{"compound": "Cs₂NaLi₂Br₅", "space_group": "C2/m", "method": "HSE", "mean nearest-neighbour (NN) distance of lithium for a coordination number of 4 [angstrom]": 2.549, "mean nearest-neighbour (NN) distance of sodium for a coordination number of 4 [angstrom]": 3.015}